Simulation summary

Q: What does r2SCAN+rVV10 with HSE06 band edges give for P-3m1 La2O3(0001) on R-3m RbNdSe2(0001) (remark: 4f levels left out)?
A: The hole barrier from La₂O₃ into RbNdSe₂ is -4.46 eV and the electron barrier from RbNdSe₂ into La₂O₃ is -1.70 eV.

Task: estimate the r2SCAN meta-GGA result for SrPtGe₃ (I4mm).
Answer: optical reflectivity R at 450 nm 50 %, optical reflectivity R at 550 nm 47 %, optical reflectivity R at 633 nm 53 % and optical reflectivity R at 650 nm 53 %

Q: What does r2SCAN+rVV10 give for Ba₄N₂Br (R-3m)?
A: The rigidity modulus is 6 GPa and the elastic modulus is 17 GPa.

Q: What does r2SCAN meta-GGA give for LaMg2VN4 (P3121)?
A: The r2SCAN electronic dielectric constant is 6.20.